According to DFT-PBEsol, CsCl-type ZrCu (remark: doubtful) has a magnetic moment per formula unit of 0.21 μB.
At the DFT (LDA) level, Zn3Mn2Li3 (P4mm) (remark: another spin order may be lower) shows a magnetic moment per formula unit of 7.00 μB.
At the HSE06+D3 level, GaAgGeTe4 (I-4) shows a magnetic moment per formula unit of 0.00 μB.
According to DFT-PBEsol, RuCo3Eu2Si4 (C222) (remark: another spin order may be lower) has a magnetic moment per formula unit of 13.59 μB.
According to DFT-PBEsol, FeNb4P (P4/mcc) has a magnetic moment per formula unit of 0.00 μB.
At the DFT-r2SCAN level, CuSrS2O6 (P-1) (remark: the magnetic order is undecided) shows a magnetic moment per formula unit of 0.5 μB.
At the LDA+U+SOC level, Mg2EuGe2 (I4/mmm) (remark: another spin order may be lower) shows a magnetic moment per formula unit of 7.07 μB.
According to DFT-r2SCAN, Sn2Mn3Li3 (Pn-3m) has a magnetic moment per formula unit of 4.11 μB.
At the DFT-r2SCAN level, VLuNaO4 (I4mm) (remark: another spin order may be lower) shows a magnetic moment per formula unit of 1.00 μB.
At the DFT-r2SCAN level, In2Ga4O9 (P-3c1) shows a magnetic moment per formula unit of 0.00 μB.
At the DFT-r2SCAN level, K2SiAs2 (Ibam) shows a magnetic moment per formula unit of 0.00 μB.
According to DFT-PBEsol, PbVO4 (Cmmm) (remark: not the ground state) has a magnetic moment per formula unit of 0.76 μB.
At the r2SCANh level, WBeN2 (Pbca) shows a magnetic moment per formula unit of 0.00 μB.
At the DFT-r2SCAN level, MoCrYN4 (Pc) shows a magnetic moment per formula unit of 0.00 μB.
At the DFT-r2SCAN level, Fe3NiAs4 (Pm) shows a magnetic moment per formula unit of 1.88 μB.
At the DFT-r2SCAN level, CrV12Ge3 (Pmmm) shows a magnetic moment per formula unit of 1.06 μB.